At the r2SCAN+rVV10 level, ordered K0.5Na0.5S (P-62m) shows a unit cell volume (12 atoms) of 313.1 Å³. According to MACE-MPA-0 (machine-learned potential), silver (R-3m) has a unit cell volume (hexagonal axes) of 162.2 Å³ and a number of atoms in the cell of 9.